First-principles data

tetragonal scheelite bismuth vanadate, native vanadium interstitial
functional: hybrid DFT (HSE06)
transition level above valence band (+5/+4): 1.17 eV
transition level below conduction band (+5/+4): 2.11 eV
transition level above valence band (+4/+3): 1.64 eV
transition level below conduction band (+4/+3): 1.65 eV
transition level above valence band (+3/+2): 1.91 eV
transition level below conduction band (+3/+2): 1.38 eV

barium hexathiohypodiphosphate [No. 14], S vacancy, Wyckoff position 4e at (0.31, 0.53, 0.25)
functional: r²SCAN+rVV10 with HSE06 band edges
remark: further charges may be stable
transition level above valence band (+2/+1): 0.35 eV
transition level below conduction band (+2/+1): 3.95 eV
transition level above valence band (+1/0): 0.86 eV
transition level below conduction band (+1/0): 3.44 eV

HfZrO4 [Pc], Ga on Hf's site next to La on Hf's site, an ordered alloy
functional: DFT (r2SCAN)
remark: the host may rearrange around Ga_Hf–La_Hf(0)
transition level above valence band (0/-2): 0.76 eV

zinc gallate [No. 74], Zn antisite on the Ga site, Wyckoff position 4e at (0, 0.25, 0.63)
functional: r²SCAN with HSE06 band edges
remark: further charges may be stable
transition level above valence band (0/-1): 0.87 eV
transition level below conduction band (0/-1): 2.49 eV

Hf2ON2 [No. 139], native Hf interstitial
functional: hybrid DFT (HSE06)
remark: further charges may be stable
transition level above valence band (+4/+3): 0.43 eV
transition level below conduction band (+4/+3): 2.59 eV
transition level above valence band (+3/+2): 1.49 eV
transition level below conduction band (+3/+2): 1.53 eV
transition level above valence band (+2/+1): 2.87 eV
transition level below conduction band (+2/+1): 0.15 eV

lithium metaborate [No. 122], Ge at the B position
functional: hybrid DFT (HSE06)
transition level above valence band (+1/-1): 5.93 eV
transition level below conduction band (+1/-1): 3.29 eV
transition level above valence band (-1/-2): 8.51 eV
transition level below conduction band (-1/-2): 0.70 eV
transition level above valence band (-2/-3): 8.68 eV
transition level below conduction band (-2/-3): 0.53 eV

β-strontium hafnium sulfide, Sr vacancy
functional: r²SCAN with HSE06 band edges
remark: further charges may be stable
transition level above valence band (+4/+2): 0.28 eV
transition level below conduction band (+4/+2): 2.04 eV
transition level above valence band (+2/-2): 0.83 eV
transition level below conduction band (+2/-2): 1.49 eV

low quartz (silica), defect pair of a native O interstitial and C at the Si position
functional: hybrid DFT (HSE06)
remark: the host may rearrange around C_Si–O_i(+2)
transition level above valence band (+2/+1): 0.57 eV
transition level below conduction band (+2/+1): 7.21 eV

beta-Si3N4 [P63/m], B on Si's site next to P on Si's site
functional: PBE0
transition level above valence band (+1/0): 0.68 eV
transition level above valence band (0/-2): 4.81 eV

scheelite-type yttrium orthovanadate, native Y interstitial
functional: r²SCAN with HSE06 band edges
remark: further charges may be stable
transition level above valence band (+3/+2): 1.33 eV
transition level below conduction band (+3/+2): 3.07 eV

SrLaGaO4 [I4mm], N on O's site, site 4b at 0 0.5 0.15
functional: r²SCAN with HSE06 band edges
remark: further charges may be stable
transition level above valence band (+3/+2): 1.23 eV
transition level below conduction band (+3/+2): 3.55 eV
transition level above valence band (+2/0): 1.55 eV
transition level below conduction band (+2/0): 3.23 eV
transition level above valence band (0/-1): 2.04 eV
transition level below conduction band (0/-1): 2.74 eV

cubic scandium oxide, defect pair of the Sc vacancy and Si at the Sc position
functional: PBE0
transition level above valence band (-2/-4): 6.03 eV

RbZn2(HPO4)(PO4) [No. 2], N at the O position, 2i position, fractional coordinates 0.43, 0.7, 0.55
functional: r²SCAN with HSE06 band edges
transition level above valence band (+1/0): 0.26 eV
transition level below conduction band (+1/0): 5.70 eV
transition level above valence band (0/-1): 3.03 eV
transition level below conduction band (0/-1): 2.93 eV

Bi2ZnZrO6 [R3], Sn on Bi's site, site 3a at 0 0 0.5
functional: r²SCAN with HSE06 band edges
transition level above valence band (+1/-1): 2.55 eV
transition level below conduction band (+1/-1): 1.71 eV

chalcopyrite cadmium germanium arsenide, H interstitial defect
functional: r²SCAN+rVV10 with HSE06 band edges
transition level above valence band (+1/0): 0.52 eV
transition level below conduction band (+1/0): 0.00 eV

Ba3MgSb2O9 [P63/mmc], O vacancy, site 6h at 0.52 0.04 0.25
functional: r²SCAN with HSE06 band edges
transition level above valence band (+2/+1): 2.56 eV
transition level below conduction band (+2/+1): 2.26 eV
transition level above valence band (+1/0): 2.63 eV
transition level below conduction band (+1/0): 2.19 eV
transition level above valence band (0/-1): 4.05 eV
transition level below conduction band (0/-1): 0.77 eV

Sr2O(CN2) [No. 166], native N interstitial
functional: hybrid DFT (HSE06)
transition level above valence band (+1/0): 1.41 eV
transition level below conduction band (+1/0): 3.51 eV
transition level above valence band (0/-1): 2.34 eV
transition level below conduction band (0/-1): 2.58 eV

SrCa3Te4 [Cmmm], interstitial H
functional: hybrid DFT (HSE06)
transition level above valence band (+1/-1): 1.07 eV
transition level below conduction band (+1/-1): 1.25 eV

AcScF6 [R-3], F vacancy
functional: r²SCAN with HSE06 band edges
transition level above valence band (+1/0): 7.26 eV
transition level below conduction band (+1/0): 1.77 eV
transition level above valence band (0/-1): 8.24 eV
transition level below conduction band (0/-1): 0.79 eV

Ba2CaPd3O6 [Fmmm], Pd on Ca's site
functional: hybrid DFT (HSE06)
transition level above valence band (+1/0): 0.08 eV
transition level below conduction band (+1/0): 2.98 eV
transition level above valence band (0/-1): 1.37 eV
transition level below conduction band (0/-1): 1.69 eV
transition level above valence band (-1/-2): 2.43 eV
transition level below conduction band (-1/-2): 0.63 eV

beta-silicon carbide, Ni at the Si position
functional: r²SCAN with HSE06 band edges
transition level above valence band (+2/+1): 0.47 eV
transition level below conduction band (+2/+1): 1.76 eV
transition level above valence band (+1/0): 0.91 eV
transition level below conduction band (+1/0): 1.32 eV
transition level above valence band (0/-1): 1.35 eV
transition level below conduction band (0/-1): 0.88 eV

barium tetragermanate [No. 150], native Ge interstitial
functional: hybrid DFT (HSE06)
remark: further charges may be stable
transition level above valence band (+4/+2): 2.47 eV
transition level below conduction band (+4/+2): 2.72 eV
transition level above valence band (+2/0): 4.14 eV
transition level below conduction band (+2/0): 1.06 eV

Li2PdO2 [No. 71], native Li interstitial
functional: hybrid DFT (HSE06)
remark: further charges may be stable
transition level above valence band (+1/0): 2.32 eV
transition level below conduction band (+1/0): 0.88 eV

Sc(TeO3)F [No. 52], vanadium at the Sc position
functional: hybrid DFT (HSE06)
transition level above valence band (+1/0): 1.29 eV
transition level below conduction band (+1/0): 3.31 eV
transition level above valence band (0/-1): 3.31 eV
transition level below conduction band (0/-1): 1.29 eV